Calculated properties

## CHf₂ [R3̄m, No. 166]
PBEsol results
elastic Debye temperature: 322.3 K

## Al₂S₃Se₃Zr₂ [Pm, No. 6]
PBEsol results
elastic Debye temperature: 337.9 K

## Br₄I₂K₂Te [I4/m, No. 87]
HSE06 results
elastic Debye temperature: 101.6 K

## Sr2Cu [Pnnm]
PBEsol results
elastic Debye temperature: 164.6 K

## AgNaSn2I6 [R3]
WC results
elastic Debye temperature: 93.68 K

## Ir₃V [I4/mmm, No. 139]
PBEsol results
elastic Debye temperature: 462.6 K

## As₂Ba₃H₃SbZn₃ [R3, No. 146]
HSEsol results
elastic Debye temperature: 302.8 K

## Cd₃Cl₃P [Pm, No. 6]
HSE06 results
elastic Debye temperature: 154.5 K